First-principles data

Compound	Space group	Method	Result
Na3PSe4	Pmn21	PET-OMat-S (machine-learned potential)	conventional cell volume 495.7 Å³; number of atoms in the cell 16
tetragonal zircon BiVO4	I41/amd	DFT (r2SCAN)	conventional cell volume 343.7 Å³; number of formula units Z 4
Al2HfO5	Cmcm	MACE-MPA-0 (machine-learned potential)	conventional cell volume 360.2 Å³; number of atoms in the cell 32
MoP	Fm-3m	MS1	conventional cell volume (8 atoms) 119.7 Å³
BaCu2GaS4	Ama2	DFT (PBE)	conventional cell volume 723.2 Å³; number of atoms in the cell 32
BaSiO3	P21	PBE0	conventional cell volume 166.2 Å³; number of atoms in the cell 10
ScZn5	F-43m	hybrid DFT (HSE06)	conventional cell volume 392.0 Å³; number of formula units Z 4; volume per atom 16.33 Å³
W2MoGe2Si4	Fmm2	DFT (PBEsol)	conventional cell volume 498.7 Å³; number of formula units Z 4; volume per atom 13.85 Å³
Ba2HgO2Cl2	C2/m	MACE-MPA-0+D3(BJ) (machine-learned potential)	conventional cell volume 349.3 Å³; number of atoms in the cell 14
BiRuO3	R3m	DFT (PBEsol)	conventional cell volume (hexagonal axes) 188.1 Å³; number of formula units Z 3
NdOI	P4/nmm	PBE+D3(BJ)	conventional cell volume (Z = 2) 145.7 Å³
Hf3MoGa2	P2/m	DFT (PBEsol)	conventional cell volume (6 atoms) 106.2 Å³
TiHfSi	P63/mmc	DFT (PBEsol)	conventional cell volume 97.17 Å³; number of formula units Z 2
TlAu2Sb	R-3m	PET-OMAD-S (machine-learned potential)	conventional cell volume (hexagonal axes) 279.3 Å³; number of formula units Z 3
Gd8Lu4Al17Si3O45N3	P1	DFT (r2SCAN)	conventional cell volume 868.8 Å³; number of formula units Z 1
MnPt5	P2/m	HSEsol	conventional cell volume (6 atoms) 88.36 Å³
Ti6RuCu5	Cmm2	DFT (r2SCAN)	conventional cell volume (Z = 2) 342.0 Å³
VGe2	P6222	hybrid DFT (HSE06)	conventional cell volume 127.6 Å³; number of atoms in the cell 9
RbYTe2	P63/mmc	DFT (r2SCAN)	conventional cell volume (8 atoms) 301.1 Å³
fcc Ir	-	DFT-LDA	conventional cell volume 55.05 Å³; number of atoms in the cell 4; volume per atom 13.76 Å³
GaC2H6TeBr	P1	r²SCAN+rVV10	conventional cell volume 163.2 Å³; number of atoms in the cell 11; volume per atom 14.84 Å³
V2TaNbO8	C2/m	DFT-LDA	conventional cell volume 253.4 Å³; number of formula units Z 2
Bi2GeS	I-42d	PET-MAD-S 1.6 (machine-learned potential)	conventional cell volume (Z = 4) 540.2 Å³
SnWN2Se2	P4mm	PBE+D3(BJ)	conventional cell volume 108.2 Å³; number of formula units Z 1
Ir5Au	P4/mmm	DFT (r2SCAN)	conventional cell volume 88.45 Å³; number of formula units Z 1
4H-SnS2	-	r²SCAN+rVV10	conventional cell volume 138.1 Å³; number of atoms in the cell 6
TlSiS3	P-31m	HSE06+D3(BJ)	conventional cell volume 214.2 Å³; number of atoms in the cell 10
SrCoIrGe2	F222	DFT (PBEsol)	conventional cell volume 358.1 Å³; number of atoms in the cell 20
Rb2PbZnF6	Fm-3m	r²SCAN+rVV10	conventional cell volume 684.9 Å³; number of atoms in the cell 40
N2Te3O2	C2/c	rev-vdW-DF2	conventional cell volume (28 atoms) 492.8 Å³; volume per atom 17.60 Å³
WMoSTe3	Pmn21	PBE+D3(BJ)	conventional cell volume 272.3 Å³; number of formula units Z 2
ZnBe3Te4	Pmn21	DFT (r2SCAN)	conventional cell volume 384.2 Å³; number of formula units Z 2